DFT results

cubic CaSe(100)/spinel ZnCr$_2$O$_4$(100) interface; r2SCAN+rVV10; minimum distance across the interface d$_{min}$ 2.20 Å; interface dipole -1.20 eV
Ca$_3$FeRhO$_6$ (R$\bar{3}$c, No. 167), at T = 600 K; r2SCAN+U; intragranular κ$_{lat}$ along the a axis (grain size 100 nm) 1.9 W/(m·K); b-axis κ$_{ph}$ within one 100 nm crystallite 1.9 W/(m·K); c-axis lattice thermal conductivity of a single 100 nm grain 3.3 W/(m·K)
Lu$_6$Os$_6$Ga$_{16}$Si (Fm$\bar{3}$m, No. 225); r2SCAN; elastic shear modulus 73 GPa; modulus of elasticity 181 GPa
BaAg2GeSeS3 (P1); r2SCAN+SOC (remark: The undoped crystal's own electrons and holes change the coefficient by 10 μV/K or more up to 10¹⁸ per cm³ at 900 K, and the second set's often at heavier doping and lower temperature too. Those values hang on the gap, and on giving electrons and holes the same relaxation time. r2SCAN usually makes a gap too narrow. HSE06 gives these bands a gap of 1.46 eV); conductivity-to-relaxation-time ratio (undoped, most conductive direction, 600 K) 0.00062 ×10¹⁸ per Ω m s; conductivity-to-relaxation-time ratio (undoped, most conductive direction, 900 K) 0.022 ×10¹⁸ per Ω m s; second-largest eigenvalue of the σ/τ tensor at zero doping and 600 K 0.00051 ×10¹⁸ per Ω m s; second-largest eigenvalue of the σ/τ tensor at zero doping and 900 K 0.018 ×10¹⁸ per Ω m s; lowest principal conductivity over scattering time at 600 K without doping 0.00037 ×10¹⁸ per Ω m s; lowest principal conductivity over scattering time at 900 K without doping 0.013 ×10¹⁸ per Ω m s
ordered Hf$_{0.5}$Ti$_{0.5}$Se$_2$ (P2$_1$, No. 4); SCAN (remark: doubtful: it includes the strain energy of another functional's geometry); mixing energy relative to HfSe$_2$ and TiSe$_2$ in the P21/c structure 10.46 meV/atom
wolframite-type scandium tantalate, $\mathrm{O_{i}}$ defect, at the allowed chemical potentials that minimize its formation energy; r2SCAN with HSE06 band edges; E$_f$(q = +2, E$_F$ = E$_{VBM}$) 0.99 eV; E$_f$(q = +1, E$_F$ = E$_{VBM}$) 1.78 eV; E$_f$(q = 0, E$_F$ = E$_{VBM}$) 2.91 eV; E$_f$(q = -1, E$_F$ = E$_{VBM}$) 5.88 eV; E$_f$(q = -2, E$_F$ = E$_{VBM}$) 8.06 eV
non-crystalline Ge$_{0.34}$Si$_{0.1}$Te$_{0.168}$Se$_{0.392}$; HSE06 (remark: a learned potential made the glass); computed E$_{gap}$ (excl. tail states) 1.785 eV
K$_3$PdF$_6$ (P2$_1$/c, No. 14); r2SCAN; valence band edge splitting ΔE$_v$ between spin channels 1.21 eV; width of the fully spin-polarized energy window above the CBM 0.54 eV
K$_3$Np$_2$PuTe$_6$ (C2/m, No. 12); r2SCAN+rVV10; magnetisation μ$_{0M}$ 0.34 T
SrMg$_2$Pt$_2$ (I4/mmm, No. 139); r2SCAN; imaginary dielectric function ε$_2$ (interband only) at 0.5 eV 31; imaginary dielectric function ε$_2$ (interband only) at 0.75 eV 26; imaginary dielectric function ε$_2$ (interband only) at 1 eV 17; imaginary dielectric function ε$_2$ (interband only) at 1.25 eV 12; imaginary dielectric function ε$_2$ (interband only) at 1.5 eV 9.7; imaginary dielectric function ε$_2$ (interband only) at 2 eV 14
Sr2AgZn (Amm2); r2SCAN; elastic shear modulus 12 GPa; modulus of elasticity 30 GPa
UOs$_2$SiC (Cmcm, No. 63); r2SCAN; density 14.29 g/cc; energy above the convex hull of competing phases -3 meV/atom; energy of cohesion 7.22 eV per atom; DOS at E$_F$ 0.71 per eV per atom